Calculated properties

When MgCo2SbO6 [#146] is calculated with r²SCAN+U, the vibrational free energy at 50 K is 74 meV per atom, the vibrational free energy at 100 K is 73 meV per atom, the vibrational free energy at 200 K is 67 meV per atom, the vibrational free energy at 298 K is 55 meV per atom, the vibrational free energy at 600 K is -19 meV per atom and the vibrational free energy at 1000 K is -170 meV per atom.
We ran r²SCAN on TiSn2O4 [#135] and found that its vibrational free energy at 50 K is 56 meV per atom, its vibrational free energy at 100 K is 54 meV per atom, its vibrational free energy at 200 K is 41 meV per atom, its vibrational free energy at 298 K is 20 meV per atom, its vibrational free energy at 600 K is -81 meV per atom and its vibrational free energy at 1000 K is -272 meV per atom.